{"formula": "Sr₂ZnWO₆", "sg": "I4/m", "xc": "r2SCAN meta-GGA", "cell volume V [Å³]": 249.8, "number of atoms in the cell": 20}
{"formula": "Rh₄Co", "sg": "C2/m", "xc": "r2SCAN meta-GGA", "remark": "doubtful", "cell volume V (10 atoms) [Å³]": 132.9, "volume per atom [Å³]": 13.29}
{"formula": "MgGeS₂", "sg": "P4/mmm", "xc": "M06-SX", "cell volume V (Z = 1) [Å³]": 74.79}
{"formula": "SrYCuSe₃", "sg": "Cmcm", "xc": "r²SCAN+rVV10", "cell volume V [Å³]": 577.5, "number of formula units Z": 4, "volume per atom [Å³]": 24.06}
{"formula": "CrFe₃", "sg": "Pm-3n", "xc": "LAK", "remark": "doubtful", "cell volume V (Z = 2) [Å³]": 105.0}
{"formula": "BaLaFeO4", "sg": "I4mm", "xc": "HSE06 hybrid DFT", "cell volume V [Å³]": 203.8, "number of atoms in the cell": 14}
{"formula": "alpha-quartz GeO₂", "xc": "DFT-LDA", "cell volume V (9 atoms) [Å³]": 112.7}
{"formula": "C10H4F2O2S", "sg": "Pnma", "xc": "r²SCAN+D3(BJ)", "cell volume V [Å³]": 842.8, "number of formula units Z": 4}